Simulation summary

Ga$_{2}$IrSr [Cmcm] by r2SCAN meta-GGA -> shear modulus of elasticity 31.5 GPa, Young's modulus (Y) 81.6 GPa, ν 0.30, theoretical density 8.11 g/cc, inverse volume compressibility 63.8 GPa, universal anisotropy index A^U 1.2
perovskite PbCaO$_{3}$ by r2SCAN meta-GGA -> shear modulus of elasticity 58 GPa, Young's modulus (Y) 151 GPa
TaHf$_{2}$C$_{3}$ [Pnma] by r2SCAN meta-GGA -> shear modulus of elasticity 218 GPa, Young's modulus (Y) 519 GPa, ν 0.19, theoretical density 13.3 g/cc, inverse volume compressibility 278 GPa, universal anisotropy index A^U 0.03
InNi$_{2}$Sc$_{2}$ [P4/mbm] by r2SCAN meta-GGA -> shear modulus of elasticity 46 GPa, Young's modulus (Y) 121 GPa
GaSr$_{3}$Ba [C2/m] by r2SCAN meta-GGA -> shear modulus of elasticity 7.1 GPa, Young's modulus (Y) 18.6 GPa, ν 0.30, theoretical density 3.38 g/cc, inverse volume compressibility 15.4 GPa, universal anisotropy index A^U 3.3
Li2ZrSe3 [C2/m] by r2SCAN meta-GGA -> shear modulus of elasticity 27.7 GPa, Young's modulus (Y) 68.2 GPa, ν 0.23, theoretical density 4.56 g/cc, inverse volume compressibility 42.1 GPa, universal anisotropy index A^U 0.25
Pd$_{2}$Rh$_{4}$Sc$_{2}$B [I4/mmm] by r2SCAN meta-GGA -> shear modulus of elasticity 79.5 GPa, Young's modulus (Y) 210 GPa, ν 0.32, theoretical density 9.34 g/cc, inverse volume compressibility 193 GPa, universal anisotropy index A^U 0.14
SnAu$_{2}$CdS$_{4}$ [P2/c] by r2SCAN meta-GGA -> shear modulus of elasticity 15 GPa, Young's modulus (Y) 42 GPa
2H-WTe$_{2}$ by r²SCAN+rVV10 -> shear modulus of elasticity 32 GPa, Young's modulus (Y) 77 GPa; vs lab value: WTe2 (Pmn21): Young's modulus = 149.1 GPa (monolayer)
VMg$_{3}$O$_{4}$ [Cmmm] by r²SCAN+U -> shear modulus of elasticity 127 GPa, Young's modulus (Y) 306 GPa
NbTlO$_{3}$ [R$\bar{3}$] by r²SCAN+rVV10 -> shear modulus of elasticity 23.2 GPa, Young's modulus (Y) 60.3 GPa, ν 0.30, theoretical density 6.92 g/cc, inverse volume compressibility 30.5 GPa, universal anisotropy index A^U 3.5
MnTiF$_{6}$·6H$_{2}$O [R$\bar{3}$] by r²SCAN+U+rVV10 -> shear modulus of elasticity 7.5 GPa, Young's modulus (Y) 17.1 GPa, ν 0.13, theoretical density 2.08 g/cc, inverse volume compressibility 7.7 GPa, universal anisotropy index A^U 1.9; vs lab value: MnTiF6(H2O)6 (R-3m): density = 2.07 g/cm³ (pycnometry)
Zn$_{3}$Pd$_{2}$Ir [P4/mmm] by r2SCAN meta-GGA -> shear modulus of elasticity 63.4 GPa, Young's modulus (Y) 170 GPa, ν 0.34, theoretical density 12.1 g/cc, inverse volume compressibility 181 GPa, universal anisotropy index A^U 2.0
cubic CsSnI3 [Pm-3m] by r²SCAN+rVV10 -> shear modulus of elasticity 9.8 GPa, Young's modulus (Y) 25.2 GPa, ν 0.28, theoretical density 4.51 g/cc, inverse volume compressibility 19.1 GPa, universal anisotropy index A^U 2.3
Ca$_{3}$BO$_{3}$P [P6$_{3}$/mmc] by r2SCAN meta-GGA -> shear modulus of elasticity 49 GPa, Young's modulus (Y) 119 GPa
BeZnGe2As4 [I-42m] by r2SCAN meta-GGA -> shear modulus of elasticity 50.8 GPa, Young's modulus (Y) 124 GPa, ν 0.22, theoretical density 5.12 g/cc, inverse volume compressibility 73.8 GPa, universal anisotropy index A^U 0.38
Ca4AuZn [P4/mmm] by r2SCAN meta-GGA -> shear modulus of elasticity 16.2 GPa, Young's modulus (Y) 41.0 GPa, ν 0.27, theoretical density 3.92 g/cc, inverse volume compressibility 29.4 GPa, universal anisotropy index A^U 0.08
Ca2Mg3Ag2 [C2/m] by r2SCAN meta-GGA -> shear modulus of elasticity 20.8 GPa, Young's modulus (Y) 53.2 GPa, ν 0.28, theoretical density 3.54 g/cc, inverse volume compressibility 40.1 GPa, universal anisotropy index A^U 0.85
InMgAg$_{2}$Te$_{4}$ [I$\bar{4}$] by r²SCAN+rVV10 -> shear modulus of elasticity 7.2 GPa, Young's modulus (Y) 20.4 GPa, ν 0.42, theoretical density 5.50 g/cc, inverse volume compressibility 43.7 GPa, universal anisotropy index A^U 1.3
Ti$_{2}$AuS$_{4}$ [Fd$\bar{3}$m] by r2SCAN meta-GGA -> shear modulus of elasticity 27.3 GPa, Young's modulus (Y) 75.0 GPa, ν 0.37, theoretical density 5.18 g/cc, inverse volume compressibility 97.6 GPa, universal anisotropy index A^U 0.38
CaLa2NbO6 [R-3] by r2SCAN meta-GGA -> shear modulus of elasticity 59.4 GPa, Young's modulus (Y) 152 GPa, ν 0.28, theoretical density 5.91 g/cc, inverse volume compressibility 114 GPa, universal anisotropy index A^U 0.61
YPdPtIn [P-3m1] by r2SCAN meta-GGA -> shear modulus of elasticity 37.3 GPa, Young's modulus (Y) 101 GPa, ν 0.36, theoretical density 10.4 g/cc, inverse volume compressibility 119 GPa, universal anisotropy index A^U 0.07
Ni$_{4}$Mn$_{3}$Zr$_{2}$ [C2/m] by r2SCAN meta-GGA -> shear modulus of elasticity 56 GPa, Young's modulus (Y) 147 GPa
InTi$_{2}$N MAX phase by r2SCAN meta-GGA -> shear modulus of elasticity 95 GPa, Young's modulus (Y) 235 GPa
C$_{8}$H$_{16}$Cu$_{4}$I$_{4}$S$_{4}$ [P4/n] by r²SCAN+rVV10 -> shear modulus of elasticity 9.4 GPa, Young's modulus (Y) 23.3 GPa, ν 0.24, theoretical density 3.33 g/cc, inverse volume compressibility 14.7 GPa, universal anisotropy index A^U 0.71
Ta$_{2}$B [I4/mcm] by r2SCAN meta-GGA -> shear modulus of elasticity 193 GPa, Young's modulus (Y) 465 GPa
CoFeLa$_{2}$ [R3m] by r²SCAN+rVV10 -> shear modulus of elasticity 5.7 GPa, Young's modulus (Y) 16.3 GPa, ν 0.42, theoretical density 6.29 g/cc, inverse volume compressibility 32.4 GPa, universal anisotropy index A^U 23
monoclinic ZrLi$_{2}$F$_{6}$ [P2$_{1}$/c] by r2SCAN meta-GGA -> shear modulus of elasticity 30.2 GPa, Young's modulus (Y) 78.8 GPa, ν 0.30, theoretical density 3.83 g/cc, inverse volume compressibility 64.9 GPa, universal anisotropy index A^U 0.36
Co$_{2}$V$_{2}$Y [I4/mmm] by r2SCAN meta-GGA -> shear modulus of elasticity 58.2 GPa, Young's modulus (Y) 154 GPa, ν 0.33, theoretical density 6.65 g/cc, inverse volume compressibility 145 GPa, universal anisotropy index A^U 0.17
Tc$_{4}$PrSi$_{2}$ [Cmmm] by r2SCAN meta-GGA -> shear modulus of elasticity 106 GPa, Young's modulus (Y) 263 GPa
MoPd6In [P4/mmm] by r2SCAN meta-GGA -> shear modulus of elasticity 76.3 GPa, Young's modulus (Y) 201 GPa, ν 0.32, theoretical density 11.4 g/cc, inverse volume compressibility 184 GPa, universal anisotropy index A^U 0.26
CrMgAgF$_{6}$ [P$\bar{3}$1c] by r²SCAN+U -> shear modulus of elasticity 18.9 GPa, Young's modulus (Y) 51.1 GPa, ν 0.35, theoretical density 4.08 g/cc, inverse volume compressibility 50.8 GPa, universal anisotropy index A^U 1.1